DFT results

BaF2(110) deposited on PbF2(110), coincidence cell 2 was studied in r2SCAN+rVV10 with HSE06 band edges, where its VBO (film − the substrate) equals -2.13 eV and its CBO (film − the substrate) equals 1.28 eV.

Within r2SCAN+rVV10 with HSE06 band edges, CaZnF4(101) deposited on WS2(0001) is found to have a VBO (film − the substrate) of -4.46 eV and a CBO (film − the substrate) of 1.86 eV.

Within r2SCAN+rVV10 with HSE06 band edges, ZnO(10-10) deposited on K2Se(111) is found to have a VBO (film − the substrate) of -1.09 eV and a CBO (film − the substrate) of -1.53 eV.

Within r2SCAN+rVV10 with HSE06 band edges, InP(111)B deposited on RuGa2(001) is found to have a VBO (film − the substrate) of -0.76 eV and a CBO (film − the substrate) of 0.04 eV.

Within r2SCAN+rVV10 with HSE06 band edges, BaMg2Bi2(10-11) deposited on orthorhombic perovskite BaTiO3(010) is found to have a VBO (film − the substrate) of 3.70 eV and a CBO (film − the substrate) of 0.753 eV.

Pm-3m Ca3BiN(100) on C2/m Y2Si2O7(010) was studied in r2SCAN+rVV10 with HSE06 band edges, where its VBO (film − the substrate) equals 4.36 eV and its CBO (film − the substrate) equals -1.55 eV.

ZnSe(100) deposited on ZnGeAs2(100), coincidence cell 2 was studied in r2SCAN+rVV10 with dielectric-dependent hybrid r2SCAN band edges (remark: not checked against measurements), where its VBO (film − the substrate) equals -0.88 eV and its CBO (film − the substrate) equals 0.89 eV.

Within r2SCAN+rVV10 with HSE06 band edges, Fm-3m CaSe(100) on I4/mmm Na4OI2(001) is found to have a VBO (film − the substrate) of 0.59 eV and a CBO (film − the substrate) of -0.28 eV.